Within r2SCAN with HSE06's shift, amorphous germanium-antimony-tellurium-selenium (18 at.% Ge, 5 at.% Sb, 50 at.% Te and 27 at.% Se) (remark: a learned potential made the glass) is found to have a refractive index at 1550 nm of 3.538.